DFT (r2SCAN) gives TbZn₃As₃ (P6₃/mmc) a nearest neighbours (Zn–As) of 2.37 Å and a nearest neighbours (Tb–As) of 2.93 Å.
DFT (r2SCAN) gives Tl₂YbP₄O₁₂ (I4̄) a nearest neighbours (P–O) of 1.48 Å, a nearest neighbours (Yb–O) of 2.47 Å and a nearest neighbours (Tl–O) of 2.85 Å.
DFT (r2SCAN) predicts that Zr₂Co₃Al (P6₃/mmc) has a nearest neighbours (Co–Al) of 2.46 Å and a nearest neighbours (Zr–Co) of 2.81 Å.
DFT (r2SCAN) gives Na2AgPaS4 (P2/m) a nearest neighbours (Pa–S) of 2.57 Å, a nearest neighbours (Ag–S) of 2.70 Å and a nearest neighbours (Na–S) of 2.79 Å.
r2SCAN+U predicts that KCeCoF₆ (P3̄1c) has a nearest neighbours (Co–F) of 2.06 Å, a nearest neighbours (Ce–F) of 2.32 Å and a nearest neighbours (K–F) of 2.65 Å.
DFT (r2SCAN) gives TiNb₅ (Cmmm) a nearest neighbours (Nb–Nb) of 2.80 Å and a nearest neighbours (Ti–Nb) of 2.86 Å.
r2SCAN+rVV10 gives K₆Br₂Cl₃F (C2/m) a nearest neighbours (K–F) of 2.85 Å, a nearest neighbours (K–Cl) of 3.04 Å and a nearest neighbours (K–Br) of 3.15 Å.
DFT (r2SCAN) predicts that V₂Pd₄Cu₃ (C2/m) has a nearest neighbours (Pd–Cu) of 2.61 Å and a nearest neighbours (V–Pd) of 2.63 Å.
DFT (r2SCAN) predicts that Ba₂Pt₃O₈ (C2/m) has a nearest neighbours (Pt–O) of 2.01 Å and a nearest neighbours (Ba–O) of 2.51 Å.
DFT (r2SCAN) gives Sc2Si (P4/nmm) a nearest neighbours (Sc–Si) of 2.79 Å.
DFT (r2SCAN) gives La₂PdPt₄Sb₃ (P4̄m2) a nearest neighbours (Pt–Sb) of 2.55 Å, a nearest neighbours (Pd–Pt) of 2.66 Å and a nearest neighbours (La–Pt) of 3.45 Å.
DFT (r2SCAN) predicts that CrPd2Pt (I-4m2) has a nearest neighbours (Cr–Pd) of 2.75 Å and a nearest neighbours (Pd–Pt) of 2.75 Å.
DFT (r2SCAN) predicts that TlCdO(AsO₄) (C2/c) has a nearest neighbours (As–O) of 1.69 Å, a nearest neighbours (Tl–O) of 2.06 Å and a nearest neighbours (Cd–O) of 2.12 Å.
r2SCAN+rVV10 predicts that CsRhNpS₃ (P2₁/m) has a nearest neighbours (Rh–S) of 2.33 Å, a nearest neighbours (Np–S) of 2.68 Å and a nearest neighbours (Cs–S) of 3.51 Å.
DFT (r2SCAN) predicts that LuRhSn (P6̄2m) has a nearest neighbours (Rh–Sn) of 2.72 Å and a nearest neighbours (Lu–Rh) of 2.94 Å.
r2SCAN+rVV10 predicts that BaGeS₃ (P2₁/c) has a nearest neighbours (Ge–S) of 2.15 Å and a nearest neighbours (Ba–S) of 3.15 Å.
DFT (r2SCAN) predicts that BaNpTiO₆ (P3̄1c) has a nearest neighbours (Ti–O) of 1.97 Å, a nearest neighbours (Np–O) of 2.06 Å and a nearest neighbours (Ba–O) of 2.71 Å.
DFT (r2SCAN) gives Mo₃CoB₃ (Cmcm) a nearest neighbours (B–B) of 1.88 Å, a nearest neighbours (Co–B) of 2.05 Å and a nearest neighbours (Mo–B) of 2.30 Å.
DFT (r2SCAN) predicts that TaCoNiRu (Pmmm) has a nearest neighbours (Co–Ru) of 2.62 Å and a nearest neighbours (Ta–Ni) of 2.62 Å.
DFT (r2SCAN) gives CaCu₂As₂ (P4/nmm) a nearest neighbours (Cu–As) of 2.36 Å and a nearest neighbours (Ca–As) of 3.13 Å.
DFT (r2SCAN) predicts that La₄Pd₉Al₂₄ (P1̄) has a nearest neighbours (Pd–Al) of 2.54 Å and a nearest neighbours (La–Al) of 3.14 Å.
r2SCAN+rVV10 gives tetragonal Rb₂TeI₆ a nearest neighbours (Te–I) of 2.95 Å and a nearest neighbours (Rb–I) of 3.77 Å.
DFT (r2SCAN) predicts that Sr₅Ru₂N₇ (P1̄) has a nearest neighbours (Ru–N) of 1.82 Å and a nearest neighbours (Sr–N) of 2.53 Å.
DFT (r2SCAN) gives TlSeO₃ (P2₁/c) a nearest neighbours (Se–O) of 1.70 Å and a nearest neighbours (Tl–O) of 2.22 Å.